DFT results

Formula  Space group  Theory  Result
orthorhombic HgCuAuI4  P222  DFT (PBE)  unit cell volume (Z = 1) 262.7 Å³
vacancy-ordered double perovskite cesium hexachlorostannate(IV)  Fm-3m  AM05  unit cell volume (Z = 4) 1218 Å³
tetragonal Mo2W2GeSi7  P4mm  DFT (r2SCAN)  unit cell volume 163.3 Å³; number of atoms in the cell 12
Pd15AgSn4  P4/mmm  SG4  unit cell volume (Z = 1) 311.0 Å³